Calculated properties

According to HSE06 hybrid DFT, KAgSc2V4O14 in P2 has a conventional cell volume (22 atoms) of 309.3 Å³.
According to DFT (PBEsol), PVO4 in I4_1/amd, No. 141 has a unit cell volume (24 atoms) of 232.9 Å³.
At the PET-MAD-S 1.6 (machine-learned potential) level, HgMgNa2 in P6_3/mmc, No. 194 shows a unit cell volume of 214.6 Å³ and a number of formula units Z of 2.
At the AM05 level, SnLa3N2 in I4/mmm, No. 139 shows a unit cell volume of 291.2 Å³, a number of formula units Z of 2 and a volume per atom of 24.26 Å³.
According to optB88-vdW, Sn3STe2 in Cm has a cell volume V of 387.7 Å³ and a number of atoms in the cell of 12.
According to r²SCAN+U, RhCoZnO4 in Imma, No. 74 has a unit cell volume of 285.9 Å³, a number of atoms in the cell of 28 and a volume per atom of 10.21 Å³.
At the r2SCAN meta-GGA level, Fe2BaN2 in Ibam, No. 72 shows a unit cell volume of 357.0 Å³, a number of formula units Z of 4 and a volume per atom of 17.85 Å³.
According to HSE06 hybrid DFT, VCa2O4 in I4/mmm, No. 139 has a volume of the unit cell of 168.6 Å³ and a number of formula units Z of 2.
At the DFT (PBE) level, In4Ni3Pt in R3, No. 146 shows a unit cell volume (hexagonal axes) of 404.2 Å³ and a number of formula units Z of 3.
At the LAK level, Sn4KP3O12 in R3c, No. 161 shows a unit-cell volume (hexagonal axes, Z = 6) of 2076 Å³.
At the DFT (PBEsol) level, CaAg2Al3 in P6/mmm shows a unit cell volume of 113.3 Å³ and a number of atoms in the cell of 6.
At the r2SCAN meta-GGA level, La2Ag in I4/mmm shows a volume of the conventional unit cell (6 atoms) of 183.7 Å³.
According to PET-OMAD-S (machine-learned potential), SnCa2Se3 in P-3m1, No. 164 has a unit cell volume (6 atoms) of 155.6 Å³ and a volume per atom of 25.94 Å³.
At the r²SCAN+D4 level, C2H12N12O4 in C2/c shows a cell volume V (Z = 4) of 1074 Å³.
At the r²SCAN+rVV10 level, PbH3BCl5NSi in P21/m shows a unit-cell volume of 503.9 Å³ and a number of formula units Z of 2.
At the r2SCAN meta-GGA level, Ag3Pt in Pm-3m, No. 221 shows a conventional cell volume of 66.48 Å³ and a number of atoms in the cell of 4.
At the SevenNet-0 (machine-learned potential) level, Ta4V2FeCo in P4/mmm shows a volume of the unit cell (Z = 2) of 239.2 Å³ and a volume per atom of 14.95 Å³.
According to r2SCAN meta-GGA, Pt8LiP2 in C2/m, No. 12 has a volume of the unit cell of 346.7 Å³ and a number of atoms in the cell of 22.
According to AM05, MgCu2-type Ni2Sc has a unit cell volume of 314.3 Å³ and a number of formula units Z of 8.
At the r²SCAN+rVV10 level, BiLa3S6 in Pmn2_1, No. 31 shows a unit cell volume of 492.6 Å³ and a number of formula units Z of 2.
According to r²SCAN+U, Ni2AuTeO6 in P1 has a unit cell volume of 116.8 Å³ and a number of atoms in the cell of 10.
According to PET-OMat-S (machine-learned potential), V4Al in Fmmm has a unit-cell volume (20 atoms) of 276.8 Å³.
According to r²SCAN+U, CrWCl4F2 in P4/m has a unit cell volume of 171.0 Å³ and a number of atoms in the cell of 8.
According to r2SCAN meta-GGA, platinum digermanide in Pnnm, No. 58 has a cell volume (Z = 2) of 106.4 Å³ and a volume per atom of 17.73 Å³.